Ge1 O6 Ta2 (Cc) was studied in r2SCAN meta-GGA, where its largest component of the Pockels tensor equals 12.1 pm/V, its maximum electro-optic figure of merit n³r equals 162 pm/V and its largest electro-optic n³r normalised to the permittivity along the field equals 3.91 pm/V.
Al2 Ca1 O6 Si1 (C2) was studied in r2SCAN meta-GGA, where its largest component of the Pockels tensor equals 0.49 pm/V, its maximum electro-optic figure of merit n³r equals 2.51 pm/V and its largest electro-optic n³r normalised to the permittivity along the field equals 0.30 pm/V.
Within r²SCAN and r²SCAN+rVV10, In2 Sn1 Te4 (I-4) is found to have a largest component of the Pockels tensor of 18.9 pm/V, a maximum electro-optic figure of merit n³r of 889 pm/V and a largest electro-optic n³r normalised to the permittivity along the field of 27.9 pm/V.
O2 Se1 (P2_12_12_1) was studied in r²SCAN and r²SCAN+rVV10, where its largest component of the Pockels tensor equals 7.95 pm/V, its maximum electro-optic figure of merit n³r equals 60.0 pm/V and its largest electro-optic n³r normalised to the permittivity along the field equals 5.84 pm/V.